Simulation summary

Task: estimate the r2SCAN result for Ca3AsP2 [P-62m].
Answer: e-ph coupling parameter for 0.1 doped holes per atom using the r²SCAN functional 0.25, r2SCAN ωln for hole doping of 0.1 per atom 18.2 meV, superconducting critical temperature Tc at a hole doping of 0.1 per atom (anisotropic theory, r2SCAN) 0.0 K and SC transition temperature (r2SCAN, hole-doped, 0.1 h⁺/atom) 0.0 K